DFT results

Formula  Space group  Method  Computed offset of the smallest direct gap above Eg from the modified Becke–Johnson (mBJ) potential [eV]
MgSnN2  Pna21  mBJ  0.00
NaSbSe2  Cc  mBJ  0.14
K3AsSe3  P2_13  mBJ  0.00
AgAuAl2Te4  I-4  mBJ  0.00